First-principles data

Compound & Symmetry & Theory & Remark & Total magnetic moment [μB per formula unit] \\
\hline
Zr6Cu16Al7 & Fm-3m & DFT-r2SCAN & - & 0.00 \\
Al2 Ga2 Ge1 Sb2 Te1 & P222 & r²SCAN+rVV10 & - & 0.00 \\
Co1 Ni1 Pt2 & P4/mmm & DFT-PBEsol & - & 3.50 \\
TiNi5Ge & I4mm & DFT-r2SCAN & - & 0.00 \\
Al3 Fe4 Ga1 & Pmmm & DFT-r2SCAN & - & 0.00 \\
Co1 F6 Zn2 & C2 & r²SCAN+U & - & 0.00 \\
Bi3 Lu1 O6 & P1 & DFT-r2SCAN & - & 0.00 \\
F6 Fe1 Li1 Pd1 & P4₂nm & DFT-r2SCAN & - & 3.00 \\
Sb2 Sc3 Te1 & Immm & r²SCAN+rVV10 & - & 0.00 \\
Ga1 Ge1 Ti1 & Cmcm & DFT-r2SCAN & - & 0.00 \\
Co1 Rh4 & C2/m & DFT (LDA) & another spin order may be lower & 1.71 \\
Ag2 Ni1 O2 & R3̄m & DFT-PBEsol & other calculations of this phase find no net moment & 0.53 \\
Au1 F6 Ru1 & P3̄1c & DFT-HSE06 & another spin order may be lower & 3.00 \\
Co2FeAl4 & I4mm & r²SCAN+SOC & another spin order may be lower & 3.47 \\
Ag1 Al1 Co2 & P3m1 & r²SCAN+rVV10 & another spin order may be lower & 3.65 \\
KV₄O₈(PO₄)·4H₂O & P2/c & r²SCAN+U & - & 0.00 \\